{"formula": "PbCeN", "sg": "P4/nmm", "xc": "r2SCAN, quasi-harmonic to first order, at constant pressure, with the electrons' part, if any", "constant-pressure heat capacity Cp at room temperature computed with the r2SCAN functional [J/(mol K)]": 69.9}
{"formula": "YIn2", "sg": "I41/amd", "xc": "r2SCAN, quasi-harmonic to first order, at constant pressure, with the electrons' part, if any", "constant-pressure heat capacity Cp at room temperature computed with the r2SCAN functional [J/(mol K)]": 76.2}
{"formula": "ZnTi5N6", "sg": "C2/m", "xc": "r2SCAN, quasi-harmonic to first order, at constant pressure, with the electrons' part, if any", "constant-pressure heat capacity Cp at room temperature computed with the r2SCAN functional [J/(mol K)]": 234}
{"formula": "Sc5Si2Te2", "sg": "Cmce", "xc": "r2SCAN, quasi-harmonic to first order, at constant pressure, with the electrons' part, if any", "constant-pressure heat capacity Cp at room temperature computed with the r2SCAN functional [J/(mol K)]": 216.9}
{"formula": "perovskite strontium ferrate(IV) (SrFeO3)", "xc": "r2SCAN, quasi-harmonic to first order, at constant pressure, with the electrons' part, if any", "constant-pressure heat capacity Cp at room temperature computed with the r2SCAN functional [J/(mol K)]": 109.0}
{"formula": "TbNi6Ge4", "sg": "P-6m2", "xc": "r2SCAN, quasi-harmonic to first order, at constant pressure, with the electrons' part, if any", "constant-pressure heat capacity Cp at room temperature computed with the r2SCAN functional [J/(mol K)]": 266}
{"formula": "Be6Ge2SiO12", "sg": "P-1", "xc": "r2SCAN, quasi-harmonic to first order, at constant pressure, with the electrons' part, if any", "constant-pressure heat capacity Cp at room temperature computed with the r2SCAN functional [J/(mol K)]": 304}
{"formula": "KTa3O8", "sg": "P21/c", "xc": "r2SCAN, quasi-harmonic to first order, at constant pressure, with the electrons' part, if any", "constant-pressure heat capacity Cp at room temperature computed with the r2SCAN functional [J/(mol K)]": 229}